Simulation summary

With the study of doping limits (r²SCAN+rVV10, against HSE06's band edges), we obtain for Cu2ZnSiTe4 (I-4) a Fermi-level limit for hole doping, measured upward from the top of the valence band of -0.11 eV and an n-type pinning energy below the CBM of 0.849 eV.